Computed values

At the r²SCAN level, Na5CuF8 (#65) shows an electrons per atom (filled shells, Cu 3d) of 8.7, a band centre from the valence band top (filled shells, Cu 3d) of -3.16 eV, an electrons per atom (filled shells, F 2p) of 5.7 and a band centre from the valence band top (filled shells, F 2p) of -1.50 eV.
According to LDA, MnCoRu4Sb2 (#123) (1/1 superlattice) has a magnetic moment of 0.65 μB per atom.
At the r²SCAN level, hcp Y (#194) (non-spin-polarized) shows a density of 4.41 g/cm³, a cohesive energy of 4.08 eV/atom and a states at Fermi level of 1.822 per eV per atom. Experiment gives Y (P63/mmc) a cohesive energy of 98 kcal/mol (heat of sublimation). Experiment gives Y (hcp, P63/mmc) a density of 4.47 g/cm³ (298 K).
According to HSE06, NiIrSbO6 (#102) has a calculated least direct gap of 1.75 eV.
At the r²SCAN level, CaTh(AsO4)2 (#82) shows a volume of 12.4 Å³ per atom.
At the r2SCAN+rVV10 with HSE06 band edges level, aluminum replacing zirconium in ZrMo2O8 (#12) (at the allowed chemical potentials that minimize its formation energy) (remark: further charges may be stable) shows a formation energy with Fermi level in mid gap of 1.01 eV.
At the r2SCAN+rVV10 level, C16H12BrN3S (#2) shows a formation energy of 0.09 eV per atom.
According to PBEsol, Fe4MnPdPt4Ni2 (#99) has a formation energy of -0.11 eV per atom.
At the r²SCAN level, Zr2VMnGe2 (#115) (remark: metallic, and in good metals electrons carry most of the heat) shows a bulk over shear modulus of 1.69, a longitudinal sound speed of 5.67 km/s, a transverse sound speed of 3.26 km/s, a mean sound speed of 3.62 km/s, a Debye temperature of 418 K and a minimum lattice thermal conductivity of 1.0 W/(m K).
At the r²SCAN level, BaCaLaBiO6 (P-1) shows an elastic constant (C45) of -4.9 GPa, an elastic constant (C46) of -3.6 GPa and an elastic constant (C56) of 6.4 GPa.
According to r²SCAN, SrZrTeO6 (#149) has a mean on site force constant (Sr) of 92 N/m, a mean on site force constant (Zr) of 371 N/m, a mean on site force constant (Te) of 745 N/m and a mean on site force constant (O) of 220 N/m.
According to r²SCAN, Sc3HfAl8 (R3m) has a nearest neighbours (Al–Al) of 2.64 Å, a nearest neighbours (Sc–Al) of 3.09 Å and a nearest neighbours (Hf–Al) of 3.10 Å.
According to PBEsol, TiSi2C3 (P3m1) has a volume of 11.2 Å³ per atom.
According to r2SCAN+rVV10 with HSE06 band edges, the Ir(110)–ML TiS3 interface (remark: the sheet didn't stay whole; this method failed a lab check: a barrier's change between two contacts, against spectra) has an electron barrier of 0.222 eV and a hole barrier of 0.893 eV.
According to HSE06, CdZnS2 (#115) has a calculated least direct gap of 2.52 eV, a density of 4.45 g/cm³ and an energy above competing phases of 18 meV/atom.
At the r²SCAN level, Ta3W2Cr (#65) shows an elastic constant (C11) of 321 GPa, an elastic constant (C12) of 167 GPa, an elastic constant (C13) of 155 GPa, an elastic constant (C22) of 293 GPa, an elastic constant (C23) of 129 GPa and an elastic constant (C33) of 355 GPa.